First-principles data

r2SCAN with HSE06's shift gives amorphous S-Ge-Si-Sb (30 at.% Ge, 23 at.% Si and 9 at.% Sb, balance S) (remark: a learned potential made the glass; this method failed a lab check: Tauc gap, between like materials) a calculated Tauc band gap of 0.950 eV.